First-principles data

wolframite InTaO4 (P2/c) (+1% biaxial strain in the (001) plane, other dimensions held) was studied in HSE06, where its minimum optical phonon frequency ω_min at the Γ point (imaginary modes negative) equals 105.7 1/cm.

Rb2Np2TiS6 (#12) was studied in r2SCAN+rVV10, where its magnetic moment equals 0.73 μB/atom.

La2Pd3Ga9 (#15) was studied in r2SCAN, where its number of electrons in occupied 5d states per La atom equals 2.4, its lanthanum 5d band centre (filled states only, Fermi level at zero) equals -3.02 eV, its number of electrons in occupied 4f states per La atom equals 0.2, its lanthanum 4f band centre (filled states only, Fermi level at zero) equals -1.94 eV, its number of electrons in occupied 4d states per Pd atom equals 9.2 and its palladium 4d band centre (filled states only, Fermi level at zero) equals -4.05 eV.

InRhPdZn (#216) was studied in r2SCAN+rVV10, where its electronic density of states near the Fermi level (within about 0.2 eV) equals 0.463 states/eV per atom and its mean Fermi velocity ⟨vF⟩ equals 5.616 10⁵ m/s.

Within GFN1-xTB (tight binding), Pb4HgTeSe4 (#87) is found to have an atomic volume of 26.1 Å3/atom.

YTiIr2 (Fm-3m) was studied in r2SCAN, where its magnetic moment equals 0.15 μB/atom.

Within HSE06, ordered Sr0.5Ca0.5Zn2Bi2 (#12) is found to have an electronic density of states near the Fermi level (within about 0.4 eV) of 0.050 states/eV per atom, a maximum phonon frequency at Γ (simulation cell) of 165.4 1/cm and an enthalpy of mixing ΔH_mix from the P-3m1 end members CaZn2Bi2 and SrZn2Bi2 of 2.834 meV/atom.

Within r2SCAN shifted to the HSE06 gap, NaCdInF6 (#102) is found to have a threshold energy for direct absorption of 1 per micrometer of 6.82 eV, a computed excess of the optical onset over the energy gap of 0.72 eV, a threshold energy for direct absorption of 10 per micrometer of 7.32 eV, an α_direct at λ = 589 nm of 0.00 per μm and an ideal solar conversion efficiency of a 0.5 micron thick PV cell without phonon-assisted absorption of 0.0 %.

Within r2SCAN, CaAsP2 (#2) is found to have a calculated density of 3.45 g/cc, a ΔE vs. competing phases of 9 meV/atom and an E_coh of 3.65 eV atom⁻¹.

Within r2SCAN-L, La3Pt2O7 (I4/mmm) is found to have an electronic density of states near the Fermi level (within about 0.4 eV) of 0.129 states/eV per atom.

Within r2SCAN, K2Mg(CO3)2 (R-3m) is found to have an atomic volume of 12.0 Å3/atom.

ZrAl2Ga (I4/mmm) was studied in MS2 (remark: doubtful: it includes the strain energy of another functional's geometry), where its formation enthalpy equals -0.54 eV atom⁻¹.

BaAu2SnS4 (#23) was studied in PET-OMat-S (machine-learned potential), where its formation enthalpy equals -0.76 eV atom⁻¹.

CaSO4·2H2O (#15) was studied in r2SCAN+rVV10, where its mean Bader effective charge QB of Ca equals 1.68 e, its mean Bader effective charge QB of H equals 0.63 e, its mean Bader effective charge QB of S equals 4.08 e and its mean Bader effective charge QB of O equals -1.38 e.

Interstitial H in 2H-MoSe2 was studied in HSE06, where its FWHM at 300 K of the luminescence from hole capture by a centre of charge 0 equals 0.37 eV.

Within r2SCAN+rVV10, CaIn2I4 (C2/m) is found to have an atomic volume of 39.4 Å3/atom.

HgAsP (#156) was studied in r2SCAN+rVV10, where its conduction-band effective mass parallel to the ab plane equals 0.13 m_e and its electron effective mass along c equals 0.32 m_e.

Ta5Cr (#12) was studied in r2SCAN, where its atomic volume equals 17.0 Å3/atom.

TmN (Fm-3m) (at 600 K) was studied in r2SCAN, where its phonon frequency below which 50% of the heat is carried equals 116 1/cm and its phonon frequency below which 90% of the heat is carried equals 351 1/cm.

Ti4AlC2S (P-6m2) was studied in rSCAN, where its formation enthalpy equals -1.15 eV atom⁻¹.

CsYbS2 (#194) was studied in r2SCAN+rVV10, where its average self-force constant of Cs equals 39 N/m, its average self-force constant of Yb equals 126 N/m and its average self-force constant of S equals 88 N/m.

C5H12Br3Cu2N (#2) was studied in r2SCAN+rVV10, where its electric field gradient Vzz at N equals -1.14 ×10²¹ V/m², its η of the EFG at N equals 0.90, its magnitude of the N quadrupole coupling constant equals 0.562 MHz and its highest zero-field quadrupole resonance frequency of the N nuclei equals 0.548 MHz.

TiAs (P-6m2) was studied in r2SCAN, where its electronic density of states near the Fermi level (within about 0.2 eV) equals 0.312 states/eV per atom, its mean Fermi velocity ⟨vF⟩ equals 3.545 10⁵ m/s, its electron spin polarization in an energy window around EF equals 15.67 % and its maximum site-projected spin moment equals 0.700 μ_B.

Within optB88-vdW, a neutral Y vacancy (6-fold site) in YNi2Al3 (#191) (supercell of 36 atoms) is found to have an electronic density of states near the Fermi level (within about 0.4 eV) of 0.459 states/eV per atom.